Computed values

Task: estimate the DFT-PBEsol result for o-zirconium(IV) nitride.
Answer: lowest optical phonon at the zone centre (negative if imaginary) 67.69 cm⁻¹

Task: estimate the DFT-r2SCAN result for Sr2ThLi2S5 (space group C2/m).
Answer: lowest optical phonon at the zone centre (negative if imaginary) 67.75 cm⁻¹

Task: estimate the DFT-PBEsol result for YCu<sub>4</sub>Al (space group #216).
Answer: lowest optical phonon at the zone centre (negative if imaginary) 106.8 cm⁻¹

Q: What does vdW-DF3-opt2 give for SrRu2O6 (space group P-31m)?
A: The lowest optical phonon at the zone centre (negative if imaginary) is 103.6 cm⁻¹.

Q: What does PET-OMAD-S (machine-learned potential) give for Au<sub>2</sub>AgIn (space group #123)?
A: The lowest optical phonon at the zone centre (negative if imaginary) is 49.97 cm⁻¹.

Q: What does DFT-PBEsol give for GeSi<sub>9</sub>C<sub>2</sub> (space group #25) (uniaxial strain ∥ [100]: +2.4%)?
A: The lowest optical phonon at the zone centre (negative if imaginary) is 79.04 cm⁻¹.

Q: What does rev-vdW-DF2 give for 2H-tantalum disulfide (-1.5% (0001) biaxial strain)?
A: The lowest optical phonon at the zone centre (negative if imaginary) is 28.99 cm⁻¹.

Q: What does MACE-MPA-0+D3(BJ) (machine-learned potential) give for Au2MgSiO4 (space group C2/m)?
A: The lowest optical phonon at the zone centre (negative if imaginary) is 66.16 cm⁻¹.